Formula & Space group & Case & Functional & Remark & Result \\
\hline
Mg5Zr7 & Cm & - & r²SCAN & - & plasma frequency 1.56 eV; rms band velocity at the Fermi level 1.81 ×10⁵ m/s; figure of merit ρ0λ 40.2 ×10⁻¹⁶ Ω m²; minimum plasma frequency 1.37 eV; largest intraband plasma frequency 1.65 eV; ρλ along the most favorable axis 36.6 ×10⁻¹⁶ Ω m² \\
C10H16O5 & P1, #1 & under 2 GPa & HSE06+D3(BJ) & - & calculated smallest direct gap 7.495 eV \\
HgCd2ZnO4 & P1, #1 & - & HSE06 & - & calculated direct band gap 1.44 eV; calculated SOC-corrected band gap 1.46 eV \\
alpha-Al2O3 & R-3c & Cl on O's site next to Si on Al's site & HSE06 & Cl_O–Si_Al(-2) has rearranged away from the named sites; the host may rearrange around Cl_O–Si_Al(-2); the host may rearrange around Cl_O(-1) & E_bind for Cl_O′ + Si_Al′ ⇌ (Cl_O-Si_Al)′′ (positive means attraction) 2.28 eV \\
Mg2AlB6 & R-3m, #166 & - & r²SCAN & - & density of states N(E) averaged over approximately EF ± 0.4 eV 0.158 states/eV per atom; Hill shear modulus 133.2 GPa; Hill-averaged Young's modulus 317.6 GPa; highest phonon frequency at q = 0 for the cell used in the calculation 834.1 cm⁻¹; mixing energy relative to AlB2 and MgB2 in the P6/mmm structure -28.99 meV per atom; Poisson's ratio νH in the Hill approximation 0.193 \\
Nd3Tl5 & Cmcm, #63 & - & r²SCAN & - & number of electrons in occupied 5d states per Nd atom 2.2; occupied Nd 5d band center relative to the Fermi level -1.80 eV; number of electrons in occupied 6s states per Tl atom 1.3; occupied Tl 6s band center relative to the Fermi level -6.51 eV; number of electrons in occupied 6p states per Tl atom 1.9; occupied Tl 6p band center relative to the Fermi level -2.13 eV \\
Cd5S3SeTe & R3m & - & r²SCAN & - & lowest ω_opt(Γ) (< 0 if imaginary) 22.19 cm⁻¹ \\
211 MAX phase vanadium aluminum carbide & - & - & r²SCAN & - & volume per atom 11.8 A^3/atom \\
CsRb2ReO4 & I-4, #82 & - & HSE06 & - & calculated smallest direct gap 3.384 eV \\
Ni2AlO2(BO3) & Pbam & - & r²SCAN+U and HSE06 & - & optical dielectric constant 3.60; ionic part of the relative permittivity 4.76; RI 1.90; Δn 0.106; R (below Eg) 0.096; αe 8.88 Å³ per formula unit \\
Ag2ZnSiS4(010)/Ag3AsS4(010) junction & - & - & r²SCAN+rVV10 & - & work per unit area to separate the interface into two free surfaces 0.688 J m⁻²; smallest cross-interface atomic separation 2.40 angstrom; interfacial dipole shift 0.252 eV \\
P2N6H10S & P21/c & Br on S's site & r²SCAN+rVV10 with HSE06 band edges & - & (-1/0) acceptor level above the valence band 3.04 eV; (-1/0) acceptor level below the conduction band 2.61 eV \\
Sc2MoN4 & Fd-3m & - & r²SCAN & - & calculated density 4.73 g/cm^3; energy relative to the most stable decomposition products 120 meV per atom; cohesive energy per atom 6.01 eV/atom \\
HfTiO4 (hafnium titanate) & P-421m, #113 & +1% biaxial (001) strain at constant perpendicular cell length & LDA & doubtful & electron effective mass 3.16 mₑ \\
SrCaCdP2 & Cmc21 & at 600 K & r²SCAN+rVV10 & - & 3rd-order/2nd-order force ratio in percent for thermal displacements with classical statistics 26; four-phonon percentage of the total scattering rate of heat-carrying phonons 12; coherence contribution to lattice thermal conductivity in percent 13 \\
trigonal SiO2(01-11)/La2SiO5(010) interface & - & - & r²SCAN+rVV10 with HSE06 band edges & - & ΔEv (SiO2 relative to La2SiO5) -0.922 eV; ΔEc (SiO2 relative to La2SiO5) 0.700 eV \\
CsSm(CO3)2 & C2/c, #15 & samarium interstitial & r²SCAN with HSE06 band edges & further charges may be stable; 4f levels left out & (+1/+3) transition level above the valence band 3.47 eV; (+1/+3) transition level below the conduction band 2.58 eV \\
SrAlSi & P-6m2, #187 & - & r²SCAN & - & mean imaginary part of the interband dielectric function from 800 to 2500 nm 8.1 \\
AgAl3As2Te2 & P-4m2 & - & DD-RSH-CAM with spin-orbit coupling & - & calculated Eg^dir − Eg (DD-RSH-CAM) 0.02 eV \\
NaPbBrF2 & P4mm & - & r²SCAN & - & energy above the convex hull 11 meV per atom; cohesive energy per atom 3.68 eV/atom; calculated density 5.12 g/cm^3; formation energy per atom including spin-orbit coupling -2.214 eV/atom \\
amorphous SiAlBON (22.6 at.% Si, 12.3 at.% Al, 6.2 at.% B, 31.3 at.% O and 27.7 at.% N) & - & - & r²SCAN with HSE06's shift & a learned potential made the glass & calculated optical gap E_opt from Tauc extrapolation 5.19 eV; n(633 nm) 1.768 \\
Sr2FeNbO6 (strontium iron niobate) & Fm-3m, #225 & (1 1 0) surface, top layer a half-occupied layer of O, then Sr2FeNbO2, from the bulk band edges & HSE06 & - & surface electron affinity χ 3.84 eV \\
Cd5TeS4 & I-4m2, #119 & nitrogen-for-tellurium substitution, at the defect's most favorable μ limit & r²SCAN+rVV10 with HSE06 band edges & further charges may be stable & formation energy in the +1 charge state with the Fermi level at the valence band maximum 3.55 eV; formation energy in the 0 charge state with the Fermi level at the valence band maximum 2.98 eV; formation energy in the -1 charge state with the Fermi level at the valence band maximum 3.25 eV \\
amorphous AlSiON (20.7 at.% Al, 19.9 at.% Si, 36.2 at.% O and 23.1 at.% N) & - & - & r²SCAN & a learned potential made the glass & energy of formation per atom -2.209 eV/atom \\